rhombohedral Ca₂Pt₃In (space group R-3m, No. 166) / r2SCAN meta-GGA / ρ × λ (worst axis): 19.1 ×10⁻¹⁶ Ω m²
hcp Fe (space group P63/mmc) / r2SCAN meta-GGA / ρ × λ (worst axis): 7.02 ×10⁻¹⁶ Ω m² / transport spin polarisation: 47 %
Ti4RhPd (space group Cmmm) / r2SCAN meta-GGA / ρ × λ (worst axis): 14.6 ×10⁻¹⁶ Ω m²
monoclinic AgGaAl₂ (space group C2/c, No. 15) / r2SCAN meta-GGA / ρ × λ (worst axis): 8.89 ×10⁻¹⁶ Ω m²
monoclinic MgPd₃B (space group Cc, No. 9) / r2SCAN meta-GGA / ρ × λ (worst axis): 26.0 ×10⁻¹⁶ Ω m²
tetragonal HoTi₂Ga₄ (space group I4/mmm, No. 139) / r2SCAN meta-GGA / ρ × λ (worst axis): 23.7 ×10⁻¹⁶ Ω m²
rhombohedral Zn₂Ga₆Al (space group R3, No. 146) / r2SCAN meta-GGA / ρ × λ (worst axis): 11.3 ×10⁻¹⁶ Ω m²
rhombohedral YbAmO₄ (space group R-3m, No. 166) / r2SCAN meta-GGA / ρ × λ (worst axis): 564 ×10⁻¹⁶ Ω m² / transport spin polarisation: 100 %
Ca4In2Sn5 (space group P2/m) / r2SCAN meta-GGA / ρ × λ (worst axis): 37.3 ×10⁻¹⁶ Ω m²
hexagonal LaAgZn₃ (space group P6₃/mmc, No. 194) / r2SCAN meta-GGA / ρ × λ (worst axis): 19.0 ×10⁻¹⁶ Ω m²
monoclinic Rh₆B₃As (space group P2₁/m, No. 11) / r2SCAN meta-GGA / ρ × λ (worst axis): 69.4 ×10⁻¹⁶ Ω m²
rhombohedral Ti₂Rh₂In₃ (space group R-3m, No. 166) / r2SCAN meta-GGA / ρ × λ (worst axis): 31.7 ×10⁻¹⁶ Ω m²
hexagonal Sc₂MnIr₃ (space group P6₃/mmc, No. 194) / r2SCAN meta-GGA / ρ × λ (worst axis): 35.5 ×10⁻¹⁶ Ω m²
hexagonal YSc₃ (space group P-6m2, No. 187) / r2SCAN meta-GGA / ρ × λ (worst axis): 23.1 ×10⁻¹⁶ Ω m² / transport spin polarisation: 30 %
tetragonal La₂MgBi (space group P4/mmm, No. 123) / r2SCAN+rVV10 / ρ × λ (worst axis): 79.4 ×10⁻¹⁶ Ω m²
hexagonal TbIr₃B₂ (space group P6/mmm, No. 191) / r2SCAN meta-GGA / ρ × λ (worst axis): 25.6 ×10⁻¹⁶ Ω m²
Pd3Pt4Cu2 (space group C2/m) / r2SCAN meta-GGA / ρ × λ (worst axis): 13.5 ×10⁻¹⁶ Ω m² / transport spin polarisation: 1 %
LaPtZn2Ga (space group Imm2) / r2SCAN meta-GGA / ρ × λ (worst axis): 19.3 ×10⁻¹⁶ Ω m²
Ba3Sr7Ca2 (space group P2/m) / r2SCAN meta-GGA / ρ × λ (worst axis): 111 ×10⁻¹⁶ Ω m² / transport spin polarisation: -35 %
hexagonal Eu₂Co₁₂P₇ (space group P-6, No. 174) / r2SCAN meta-GGA / ρ × λ (worst axis): 72.7 ×10⁻¹⁶ Ω m² / transport spin polarisation: 47 %
Mg6In5Bi (space group Cmmm) / r2SCAN meta-GGA / ρ × λ (worst axis): 12.0 ×10⁻¹⁶ Ω m²
orthorhombic La₂Rh₂Al (space group Cmce, No. 64) / r2SCAN meta-GGA / ρ × λ (worst axis): 18.2 ×10⁻¹⁶ Ω m²
orthorhombic YNi₂Al₃ (space group Cmcm, No. 63) / r2SCAN meta-GGA / ρ × λ (worst axis): 22.7 ×10⁻¹⁶ Ω m²
AgGe2SiP4 (space group Fmm2) / r2SCAN meta-GGA / ρ × λ (worst axis): 133 ×10⁻¹⁶ Ω m²